DFT-LDA run on FeS in P-6m2 (remark: not the ground state) finished: total magnetic moment per formula unit = 1.78 μB
r2SCAN+rVV10 run on CsLiSnS3 in P-1 finished: total magnetic moment per formula unit = 0.00 μB
r2SCANh run on chalcopyrite AgGaS2 in I-42d finished: total magnetic moment per formula unit = 0.00 μB
revPBE run on C15 ZrV2 in Fd-3m finished: total magnetic moment per formula unit = 0.00 μB
r2SCAN meta-GGA run on Pd7Se4 in P21212 finished: total magnetic moment per formula unit = 0.00 μB
r2SCAN+rVV10 run on MgTe2O5 in Pbcn finished: total magnetic moment per formula unit = 0.00 μB
HSE06 hybrid DFT run on MnSn2TaO8 in Immm (remark: another spin order may be lower) finished: total magnetic moment per formula unit = 4.00 μB
r2SCAN meta-GGA run on FeNb4C2S4 in P2/m finished: total magnetic moment per formula unit = 0.00 μB
r2SCAN meta-GGA run on LaBiTe in P4/nmm finished: total magnetic moment per formula unit = 0.00 μB
DFT (PBEsol) run on EuTl2 in P63/mmc (remark: other calculations of this phase find no net moment) finished: total magnetic moment per formula unit = 7.02 μB
r2SCAN meta-GGA run on MnNiSb in P63mc finished: total magnetic moment per formula unit = 4.10 μB
PBEsol+SOC run on VZn3 in P63/mmc (remark: another spin order may be lower) finished: total magnetic moment per formula unit = 0.86 μB
r2SCANh run on KAg(NO3)2 in R3 finished: total magnetic moment per formula unit = 0.00 μB
r2SCAN meta-GGA run on Cr3GeC in Cmcm finished: total magnetic moment per formula unit = 0.00 μB
r2SCAN meta-GGA run on MoFeSi in Pnma finished: total magnetic moment per formula unit = 0.00 μB
r2SCAN+rVV10 run on Ag2UCl6 in P-3 (remark: the magnetic order is undecided) finished: total magnetic moment per formula unit = 2.00 μB
r2SCAN meta-GGA run on Bi7V24SbO72 in C2 finished: total magnetic moment per formula unit = 0.00 μB
r2SCAN+rVV10 run on Tl2ScSbSe4 in R-3m finished: total magnetic moment per formula unit = 0.00 μB
r2SCAN meta-GGA run on NaV2O5 in C2/m finished: total magnetic moment per formula unit = 0.00 μB
r2SCAN meta-GGA run on Rb4TeO5 in I4 finished: total magnetic moment per formula unit = 0.00 μB
r2SCAN meta-GGA run on La5Pt14B6 in P4/mmm finished: total magnetic moment per formula unit = 0.00 μB
r2SCAN+SOC run on Mn2Al2Si in P-3m1 (remark: another spin order may be lower) finished: total magnetic moment per formula unit = 4.82 μB
r2SCAN meta-GGA run on Ba2La3AsSe2S2 in I4/mmm finished: total magnetic moment per formula unit = 0.00 μB
DFT (PBE) run on RuNiPt2 in P4/mmm (remark: another spin order may be lower) finished: total magnetic moment per formula unit = 0.60 μB